First-principles data

Task: estimate the r²SCAN+rVV10 result for Mg2MnIBr5 [Cm] (remark: another spin order may be lower).
Answer: magnetic moment 5.00 μB/formula unit

Q: What does r²SCAN+U give for Ni5OF8 [C2/m]?
A: The net magnetisation per formula unit is 0.00 Bohr magnetons.

Task: estimate the r²SCAN+rVV10 result for Tl4HgPdSe4 [I-4].
Answer: total spin moment 0.00 μB per formula unit

Task: estimate the r²SCAN+rVV10 result for La2TeI2 [R-3m].
Answer: net magnetic moment 0.00 μB per formula unit

Q: What does HSE06 hybrid DFT give for In2S3 [I41/amd]?
A: The total spin moment is 0.00 μB per formula unit.

Q: What does r²SCAN+rVV10 give for AgRh3Ni5 [Fmm2] (remark: another spin order may be lower)?
A: The total magnetic moment per formula unit is 6.98 μB.

Q: What does r2SCAN meta-GGA give for Cd2Os(CN)6 [R-3]?
A: The net moment is 0.00 μB/formula unit.

Q: What does DFT (PBE) give for Fe3GaN [Pm-3m]?
A: The total spin moment per formula unit is 5.61 μB.